First-principles data

a (211)-oriented BeBaH4 surface (space group Pnma, No. 62) was studied in r2SCAN, where its surface energy γ equals 0.52 J/m^2.

a (010)-oriented BiSc3S6 surface (space group P21/m, No. 11) (5.6 Å slab) was studied in TM (remark: doubtful: it includes the strain energy of another functional's geometry), where its surface energy γ equals 0.92 J/m^2.

Within r2SCAN, a (110)-oriented AlCoAcLaO6 surface (space group F-43m, No. 216) (non-spin-polarized) (remark: may be polar) is found to have a surface energy γ of 3.46 J/m^2.

Within r2SCAN+U, a (110)-oriented nickel metavanadate surface (space group P-1, No. 2) is found to have a surface energy γ of 0.56 J/m^2.

a (10-1)-oriented TaTmSr2O6 surface (space group P21/c, No. 14) (O-terminated, with O and O beneath) was studied in r2SCAN, where its surface energy γ equals 1.34 J/m^2.

The (001) surface of Mn4OsIr2Ga (space group I-4m2) was studied in r2SCAN, where its surface energy γ equals 2.07 J/m^2.

The (110) surface of LaRhP (space group I41md) (7.2 Å film) was studied in optB88-vdW (remark: doubtful: it includes the strain energy of another functional's geometry), where its surface energy γ equals 1.30 J/m^2.

The (011) surface of Tl2NiAs4Se8 (space group P-1) (no spin) was studied in r2SCAN+rVV10, where its surface energy γ equals 0.19 J/m^2.

Within r2SCAN, a (001)-oriented CoFeHo surface (space group Imma, No. 74) is found to have a surface energy γ of 1.82 J/m^2.

Within r2SCAN, a (100)-oriented Sn4Be5Cu4Li6SiS20 surface (space group I-4, No. 82) is found to have a surface energy γ of 0.70 J/m^2.

Within HSE06, a (100)-oriented magnesium selenite surface (space group Pnma, No. 62) (8.8 Å slab) is found to have a surface energy γ of 0.58 J/m^2.

Within r2SCAN+rVV10, the (001) surface of ZrSe2S (space group P21/m) (ending in 2 Se over Zr) is found to have a surface energy γ of 0.18 J/m^2.

The (100) surface of V5Al (space group Cmmm) (8.6 Å film) was studied in HSE06 (remark: doubtful: it includes the strain energy of another functional's geometry), where its surface energy γ equals 2.72 J/m^2.

a (010)-oriented ZrSr2O4 surface (space group Pbam, No. 55) (SrO-terminated, with O beneath) was studied in r2SCAN, where its surface energy γ equals 1.26 J/m^2.

The (100) surface of MoSi2-type Au2Al (space group I4/mmm) (11.7 Å film) was studied in r2SCAN, where its surface energy γ equals 1.26 J/m^2.

a (110)-oriented CuPd3Pt2 surface (space group P4/mmm, No. 123) (7.8 Å slab) was studied in PBEsol, where its surface energy γ equals 2.01 J/m^2.

a (100)-oriented Si2As4Se surface (space group Pnma, No. 62) was studied in r2SCAN+rVV10, where its surface energy γ equals 0.11 J/m^2.

a (111)-oriented NdCd4O10B3 surface (space group Cm, No. 8) was studied in r2SCAN, where its surface energy γ equals 0.91 J/m^2.

a (11-20)-oriented Ba2Zn2SiSn surface (space group P-6m2, No. 187) (4.5 Å slab) was studied in PET-OMAD-S (machine-learned potential), where its surface energy γ equals 0.66 J/m^2.

a (110)-oriented sulvanite-type copper tantalum sulfide surface (space group P-43m, No. 215) was studied in r2SCAN, where its surface energy γ equals 0.65 J/m^2.

Within PBEsol, a (010)-oriented Ba6O5F surface (space group C2/m, No. 12) (11.6 Å slab) is found to have a surface energy γ of 0.87 J/m^2.

Within PBEsol, a (001)-oriented cadmium oxide surface (space group Fm-3m, No. 225) (7.1 Å slab) is found to have a surface energy γ of 0.68 J/m^2. As measured, CdO (Fm-3m) has a mean surface energy of 0.5 J/m² (rough surface enthalpy from heat of dissolution of powder, heat of solution calorimetry).

Within r2SCAN+rVV10, a (100)-oriented WTeSe surface (space group C2/m, No. 12) is found to have a surface energy γ of 0.17 J/m^2.

The (20-21) surface of IrAl3 (space group P63/mmc) was studied in r2SCAN, where its surface energy γ equals 1.42 J/m^2.

The (110) surface of CoPt8 (space group I4/mmm) (5.8 Å film) was studied in CHGNet 0.3.0 (machine-learned potential), where its surface energy γ equals 1.22 J/m^2.

Within r2SCAN, a (010)-oriented Sn3GaPt2Ca2 surface (space group Cm, No. 8) (8.7 Å slab) is found to have a surface energy γ of 0.92 J/m^2.

a (110)-oriented In4CuY5 surface (space group P4/mmm, No. 123) (4.9 Å slab) was studied in WC (remark: doubtful: it includes the strain energy of another functional's geometry), where its surface energy γ equals 1.11 J/m^2.

Within r2SCAN, a (001)-oriented PtRhMn6 surface (space group P4/mmm, No. 123) is found to have a surface energy γ of 1.82 J/m^2.

Within r2SCAN+rVV10, the (102) surface of Mg5Bi2Te2 (space group P42/nmc) is found to have a surface energy γ of 0.49 J/m^2.

Within r2SCAN, a (101)-oriented PbBaF4 surface (space group P4/mmm, No. 123) is found to have a surface energy γ of 0.30 J/m^2.

Within r2SCAN, a (010)-oriented NiSi2P3 surface (space group Imm2, No. 44) (SiP-terminated, with NiP beneath) is found to have a surface energy γ of 0.99 J/m^2.

Within r2SCAN+U, a (100)-oriented MnZnSi2O6 surface (space group C2/c, No. 15) (O-terminated, with O, Si, half a layer of O and ZnMn beneath) is found to have a surface energy γ of 0.91 J/m^2.